Cu2MnSb (space group P4/mmm) / r2SCAN meta-GGA / Cu–Mn nearest-neighbor distance 2.78 Å / Cu–Sb nearest-neighbor distance 2.78 Å
NaAgTcF$_6$ (space group P$\bar{3}$1c) / r2SCAN meta-GGA / Tc–F nearest-neighbor distance 1.95 Å / Na–F nearest-neighbor distance 2.29 Å / Ag–F nearest-neighbor distance 2.45 Å
Ca$_4$AlSn$_3$ (space group Pmm2) / r2SCAN meta-GGA / Al–Sn nearest-neighbor distance 2.79 Å / minimum Sn–Sn interatomic distance 2.90 Å / Ca–Sn nearest-neighbor distance 3.24 Å / Ca–Al nearest-neighbor distance 3.28 Å
LaPtBN (space group P4/nmm) / r2SCAN meta-GGA / B–N nearest-neighbor distance 1.44 Å / Pt–B nearest-neighbor distance 2.31 Å / La–N nearest-neighbor distance 2.52 Å
LiCo(SeO4)2 (space group C2/m) / r2SCAN+U / Se–O nearest-neighbor distance 1.60 Å / Co–O nearest-neighbor distance 1.94 Å / Li–O nearest-neighbor distance 1.98 Å
CsCuNiF$_5$ (space group Imma) / r2SCAN+U / Cu–F nearest-neighbor distance 1.86 Å / Ni–F nearest-neighbor distance 2.01 Å / Cs–F nearest-neighbor distance 2.98 Å
BaMg2Ga6 (space group Immm) / r2SCAN meta-GGA / minimum Ga–Ga interatomic distance 2.50 Å / Mg–Ga nearest-neighbor distance 2.70 Å / Ba–Ga nearest-neighbor distance 3.37 Å
C$_8$H$_2$Ag$_5$N$_5$O$_9$ (space group P$\bar{1}$) / r2SCAN+rVV10 / C–H nearest-neighbor distance 1.08 Å / O–N nearest-neighbor distance 1.24 Å / minimum C–C interatomic distance 1.25 Å / minimum N–N interatomic distance 1.32 Å / C–N nearest-neighbor distance 1.35 Å / Ag–C nearest-neighbor distance 2.11 Å
CeYO$_2$Se (space group Cm) / r2SCAN meta-GGA / Y–O nearest-neighbor distance 2.22 Å / Ce–O nearest-neighbor distance 2.34 Å / Y–Se nearest-neighbor distance 2.99 Å
C$_{17}$H$_{15}$BF$_2$N$_2$O$_2$ (space group P$\bar{1}$) / r2SCAN+rVV10 / C–H nearest-neighbor distance 1.08 Å / C–N nearest-neighbor distance 1.31 Å / C–O nearest-neighbor distance 1.32 Å / minimum C–C interatomic distance 1.36 Å / B–F nearest-neighbor distance 1.38 Å
GdScGe (space group I4/mmm) / r2SCAN meta-GGA / Sc–Ge nearest-neighbor distance 2.89 Å / Gd–Ge nearest-neighbor distance 3.09 Å
Sc2InGe2 (space group P4/mbm) / r2SCAN meta-GGA / minimum Ge–Ge interatomic distance 2.48 Å / In–Ge nearest-neighbor distance 2.80 Å / Sc–Ge nearest-neighbor distance 2.81 Å
Hf$_2$Co$_3$ (space group Cmce) / r2SCAN meta-GGA / minimum Co–Co interatomic distance 2.30 Å / Hf–Co nearest-neighbor distance 2.60 Å
titanium azide trichloride (space group P$\bar{1}$) / r2SCAN+rVV10 / minimum N–N interatomic distance 1.13 Å / Ti–N nearest-neighbor distance 2.06 Å / Ti–Cl nearest-neighbor distance 2.19 Å
gold(I) phosphide (space group Pmmn) / r2SCAN meta-GGA / Au–P nearest-neighbor distance 2.52 Å
Hf$_2$Rh$_5$Au (space group Pbam) / r2SCAN meta-GGA / Hf–Rh nearest-neighbor distance 2.71 Å / minimum Rh–Rh interatomic distance 2.75 Å / Rh–Au nearest-neighbor distance 2.78 Å
La3AsS2 (space group Immm) / r2SCAN+rVV10 / La–S nearest-neighbor distance 2.98 Å / La–As nearest-neighbor distance 2.99 Å
TlAg$_2$SrCl$_8$ (space group P2/m) / r2SCAN+rVV10 / Ag–Cl nearest-neighbor distance 2.58 Å / Tl–Cl nearest-neighbor distance 2.58 Å / Sr–Cl nearest-neighbor distance 2.86 Å
BaSrAsH (space group P6$_3$mc) / r2SCAN+rVV10 / Sr–H nearest-neighbor distance 2.51 Å / Ba–H nearest-neighbor distance 2.98 Å / Sr–As nearest-neighbor distance 3.02 Å
RbKCdH$_4$ (space group Cmcm) / r2SCAN meta-GGA / Cd–H nearest-neighbor distance 1.82 Å / K–H nearest-neighbor distance 2.71 Å / Rb–H nearest-neighbor distance 2.87 Å
Am$_2$O$_2$S (space group P$\bar{3}$m1) / r2SCAN meta-GGA / Am–O nearest-neighbor distance 2.35 Å / Am–S nearest-neighbor distance 2.94 Å
ZrTa$_2$Rh (space group P4mm) / r2SCAN meta-GGA / Ta–Rh nearest-neighbor distance 2.78 Å / minimum Ta–Ta interatomic distance 2.83 Å / Zr–Rh nearest-neighbor distance 2.87 Å
cuprous aluminum tetrachloride (space group P$\bar{4}$2c) / r2SCAN meta-GGA / Al–Cl nearest-neighbor distance 2.16 Å / Cu–Cl nearest-neighbor distance 2.33 Å
NiPd$_5$Ga$_2$ (space group Pbam) / r2SCAN meta-GGA / Ni–Pd nearest-neighbor distance 2.53 Å / Pd–Ga nearest-neighbor distance 2.57 Å